* BiCuTiO4 (Pmc21): r2SCAN+rVV10 volume 14.0 Å³ per atom
* Co(AsF₃)₂(AsF₆)₂ (P2₁/c): r2SCAN+U+rVV10 shear modulus 12.0 GPa, Young's modulus 30.1 GPa, Poisson ratio 0.26, density 3.77 g/cm³, hydrostatic bulk modulus 20.0 GPa, universal anisotropy index 0.55